Calculated properties

When P63mc MoN(11-20) on Fm-3m K2Te(111) is calculated with r2SCAN+rVV10, the shortest interatomic distance across the interface is 2.66 angstrom and the potential step due to the interface dipole is 2.51 eV.

We ran r2SCAN+rVV10 on P213 PtAl(100) on P42/nmc ZrO2(100), fit 2 and found that its shortest interatomic distance across the interface is 1.83 angstrom and its potential step due to the interface dipole is 1.47 eV.

When hexagonal BN(0001) covered by trigonal PtSe2(0001) is calculated with r2SCAN+rVV10, the shortest interatomic distance across the interface is 3.44 angstrom and the potential step due to the interface dipole is 0.285 eV.

We ran r2SCAN+rVV10 on cubic ScPtSb(110) covered by C49 ZrSi2(001) and found that its shortest interatomic distance across the interface is 2.38 angstrom and its potential step due to the interface dipole is 0.49 eV.

We ran r2SCAN+rVV10 on Pm-3m PrMg(110) on C2/m Zn2V2O7(021) and found that its shortest interatomic distance across the interface is 2.03 angstrom and its potential step due to the interface dipole is -2.30 eV.

We ran r2SCAN+rVV10 on cubic ScNiBi(110) covered by cubic TiN(100) and found that its shortest interatomic distance across the interface is 2.32 angstrom and its potential step due to the interface dipole is -1.12 eV.

When antiferroelectric PbZrO3(001) covered by cubic AlP(100) is calculated with r2SCAN+rVV10, the shortest interatomic distance across the interface is 1.61 angstrom.

When InSe(0001) (P-6m2) covered by hexagonal Ti(0001) is calculated with r2SCAN+rVV10, the shortest interatomic distance across the interface is 2.48 angstrom and the potential step due to the interface dipole is -0.70 eV.

When tetragonal AgAlS2(101) covered by hexagonal NiAs(10-10) is calculated with r2SCAN+rVV10, the shortest interatomic distance across the interface is 2.27 angstrom and the potential step due to the interface dipole is -0.26 eV.

We ran r2SCAN+rVV10 on high-temperature BaSiO3(001) covered by hexagonal NiAs(10-10) and found that its shortest interatomic distance across the interface is 2.01 angstrom and its potential step due to the interface dipole is 1.70 eV.

When cubic C(100) covered by sulvanite-type Cu3VSe4(100) is calculated with r2SCAN+rVV10, the shortest interatomic distance across the interface is 1.95 angstrom.

When B1 MgO(100) covered by orthorhombic PdP2O6(010) is calculated with r2SCAN+rVV10, the shortest interatomic distance across the interface is 2.11 angstrom.

We ran r2SCAN+rVV10 on P63/mmc Hf2S(0001) on P4/nmm CaHI(001) and found that its shortest interatomic distance across the interface is 3.02 angstrom and its potential step due to the interface dipole is 1.07 eV.

When I41/amd WB(001) on R3m MoS2(0001) is calculated with r2SCAN+rVV10, the shortest interatomic distance across the interface is 2.49 angstrom and the potential step due to the interface dipole is -0.0755 eV.

We ran r2SCAN+rVV10 on hexagonal CuScO2(10-10) covered by cubic VN(100) and found that its shortest interatomic distance across the interface is 2.09 angstrom and its potential step due to the interface dipole is 0.02 eV.

We ran r2SCAN+rVV10 on rhombohedral NaNO3(10-14) covered by NaCl-type NdS(100) and found that its shortest interatomic distance across the interface is 2.03 angstrom and its potential step due to the interface dipole is -1.00 eV.

When SiO2(110) (I-42d) covered by polar orthorhombic ZrO2(100) is calculated with r2SCAN+rVV10, the shortest interatomic distance across the interface is 1.63 angstrom and the potential step due to the interface dipole is -1.11 eV.

When polar orthorhombic ZrO2(110) covered by cubic YMg(100) is calculated with r2SCAN+rVV10, the shortest interatomic distance across the interface is 2.17 angstrom and the potential step due to the interface dipole is 0.573 eV.

When Fm-3m ScAs(100) on P63/mmc LaSeF(10-10) is calculated with r2SCAN+rVV10, the shortest interatomic distance across the interface is 1.98 angstrom and the potential step due to the interface dipole is 0.63 eV.

We ran r2SCAN+rVV10 on tetragonal BaTiO3(100) covered by face-centered cubic Au(110), coincidence cell 4 and found that its shortest interatomic distance across the interface is 2.29 angstrom and its potential step due to the interface dipole is 3.14 eV.

When Cmc21 MoP2(010) on Pnma LaAsTe(001) is calculated with r2SCAN+rVV10, the shortest interatomic distance across the interface is 2.55 angstrom and the potential step due to the interface dipole is 0.92 eV.

When monoclinic AlWO4(20-1) covered by orthorhombic Zn2SnO4(001) [spinel (100)] is calculated with r2SCAN+rVV10, the shortest interatomic distance across the interface is 2.14 angstrom.

When I-42d CdSiAs2(101) on Imma Zn2SnO4(001) [spinel (100)] is calculated with r2SCAN+rVV10, the shortest interatomic distance across the interface is 2.13 angstrom.

We ran r2SCAN+rVV10 on cubic SiC2N4(111) covered by cubic C(111) and found that its shortest interatomic distance across the interface is 1.43 angstrom.